DFT results

PBEsol gives GaAl3N4 (space group R3m) a unit cell volume (hexagonal axes) of 256.9 Å³ and a number of atoms in the cell of 24.
r²SCAN gives PdGeSb (space group P2_1/c) a unit cell volume of 245.8 Å³, a number of atoms in the cell of 12 and a volume per atom of 20.48 Å³.
r²SCAN predicts that Ca8Zn6AlCd (space group Cmmm) has a unit cell volume (Z = 2) of 802.1 Å³ and a volume per atom of 25.07 Å³.
r²SCAN gives intermetallic MgPd (space group P4/mmm) a unit cell volume (2 atoms) of 31.34 Å³.